Calculated properties

V2RhC (P6_3/mmc) by DFT (r2SCAN) => magnetic moment per formula unit 0.00 μB
K2MnV2O7 (P-42_1m) by r2SCAN+rVV10 => magnetic moment 0.00 μB/formula unit
D03 Fe3Si by LAK => net moment 7.62 μB per formula unit
Mg8Sn7BAs16 (I-4) by HSEsol => net moment per formula unit 0.00 μB
GaNbO4 (C2/m) by DFT (r2SCAN) => net moment 0.00 μB per formula unit
MgMnF4 (P4/mmm) by r2SCAN+rVV10 (remark: another spin order may be lower) => magnetic moment per formula unit 5.00 μB
NaUO3 (Pm-3m) by DFT (r2SCAN) (remark: another spin order may be lower) => total spin moment per formula unit 1.0 μB
La2Rh4GaSb3 (P-4m2) by DFT (r2SCAN) => total spin moment 0.70 μB per formula unit
Li4Ni3MnFe2W2O16 (Cm) by r2SCAN+U => total magnetic moment 1.00 μB/formula unit
B20 MnSi by DFT-PBEsol => net magnetic moment 0.82 μB/formula unit
Tc2Al5 (C2/m) by DFT (r2SCAN) => magnetic moment per formula unit 0.00 μB
FeCo2Pd5 (Pm) by DFT-PBEsol (remark: another spin order may be lower) => total spin moment 8.25 μB per formula unit
Ce3Pt3Bi4 (I-43d) by r2SCAN+rVV10 => total magnetic moment 0.00 μB/formula unit
Fe3C2 (Cmcm) by HISS (remark: doubtful: the cell isn't fully relaxed; another spin order may be lower) => total spin moment per formula unit 7.94 μB
La2ZnVO6 (P4/mmm) by DFT-PBEsol (remark: another spin order may be lower) => total magnetic moment 0.88 μB per formula unit
Cs2InBr5 (Pnma) by r2SCAN+rVV10 => net moment 0.00 μB/formula unit
Na3Y2US6 (C2/m) by DFT (r2SCAN) => total spin moment per formula unit 0.00 μB
Ir3Co (P-6m2) by DFT-PBEsol (remark: other calculations of this phase find no net moment) => total magnetic moment 2.00 μB/formula unit
Y5Ge3 (P63/mcm) by revTPSS => total magnetic moment per formula unit 0.00 μB
Ag16MgBe7Ge8S32 (I-4) by r2SCANh => net moment 0.00 μB per formula unit
In11Ga12Ge2P23 (P3m1) by hybrid DFT (HSE06) => magnetic moment per formula unit 0.00 μB
Ta2W2FeB4 (C2/m) by DFT (r2SCAN) => total magnetic moment per formula unit 1.94 μB
Na2Tl3MnO4 (P1) by DFT (r2SCAN) => total magnetic moment 0.00 μB per formula unit
Ca2IrSn2 (C2/m) by DFT (r2SCAN) => net magnetic moment 0.00 μB per formula unit